Simulation summary

Eu-Rh-In compound EuRhIn<sub>2</sub> [#63] by DFT-r2SCAN => Eu 5d partial density of states at the Fermi level per eV per Eu atom 0.37, Eu 4f partial density of states at the Fermi level per eV per Eu atom 0.93, Rh 4d partial density of states at the Fermi level per eV per Rh atom 0.51, In 5s partial density of states at the Fermi level per eV per In atom 0.051, In 5p partial density of states at the Fermi level per eV per In atom 0.40
Heusler Co<sub>2</sub>FeGa by DFT-r2SCAN => bare plasma frequency ω<sub>pl</sub> 5.96 eV, rms band velocity at the Fermi level 6.80 ×10⁵ m/s, electrical resistivity times electron MFP 11.1 ×10⁻¹⁶ Ω m², spin polarization of the current 92 %